{"compound": "cubic PdZn₇", "space_group": "Fm-3m", "method": "SG4", "unit cell volume [Å³]": 440.3, "number of atoms in the cell": 32}
{"compound": "tetragonal KN3", "space_group": "I4/mcm", "method": "LDA", "volume of the unit cell (Z = 4) [Å³]": 235.5}
{"compound": "MnAsO3", "space_group": "R3m", "method": "PBEsol", "cell volume (hexagonal axes) [Å³]": 187.4, "number of atoms in the cell": 15}
{"compound": "monoclinic Cl₂Ge₂O₂Zn", "space_group": "C2/m", "method": "r2SCAN+rVV10", "cell volume [Å³]": 242.2, "number of atoms in the cell": 14}
{"compound": "tetragonal F₈Na₃Pa", "space_group": "I4/mmm", "method": "r2SCAN", "unit cell volume (24 atoms) [Å³]": 318.0}
{"compound": "tetragonal Pb₂TiZn", "space_group": "P4/mmm", "method": "optB86b-vdW", "cell volume [Å³]": 87.89, "number of atoms in the cell": 4, "volume per atom [Å³]": 21.97}
{"compound": "tetragonal Au₂CdSe₄Si", "space_group": "I-4", "method": "PET-MAD-S 1.6 (machine-learned potential)", "unit cell volume [Å³]": 402.0, "number of atoms in the cell": 16}
{"compound": "orthorhombic Ba₂BiInS₅", "space_group": "Cmc2₁", "method": "optB86b-vdW", "unit cell volume (36 atoms) [Å³]": 973.4}